First-principles data

At the r2SCAN meta-GGA level, monoclinic RhPd₂Sn₄ (space group C2/m) shows a bandwidth of hyperbolic dispersion of 0.00 eV and a ⟨ε2^inter⟩ (800–2500 nm) of 42.

According to r2SCAN meta-GGA, rhombohedral Sr₃Ag₂In₇ (space group R3̄m) has a bandwidth of hyperbolic dispersion of 0.00 eV and a ⟨ε2^inter⟩ (800–2500 nm) of 42.

According to r2SCAN meta-GGA, PtZn2 (space group Pnma) has a bandwidth of hyperbolic dispersion of 0.00 eV and a ⟨ε2^inter⟩ (800–2500 nm) of 39.

At the r2SCAN meta-GGA level, Sc7Zr2 (space group P-31m) shows a bandwidth of hyperbolic dispersion of 0.00 eV and a ⟨ε2^inter⟩ (800–2500 nm) of 41.

According to r2SCAN meta-GGA, tetragonal Ca₂Cu₃ZnGa₄ (space group P4̄m2) has a bandwidth of hyperbolic dispersion of 0.00 eV and a ⟨ε2^inter⟩ (800–2500 nm) of 28.

At the r2SCAN meta-GGA level, SrAu6In4 (space group P-6) shows a bandwidth of hyperbolic dispersion of 0.00 eV and a ⟨ε2^inter⟩ (800–2500 nm) of 59.

At the r2SCAN meta-GGA level, orthorhombic YAgAl (space group Pnma) shows a bandwidth of hyperbolic dispersion of 0.00 eV and a ⟨ε2^inter⟩ (800–2500 nm) of 35.

At the r2SCAN meta-GGA level, tetragonal Fe₄Rh₅ (space group I4/mmm) shows a bandwidth of hyperbolic dispersion of 0.00 eV and a ⟨ε2^inter⟩ (800–2500 nm) of 63.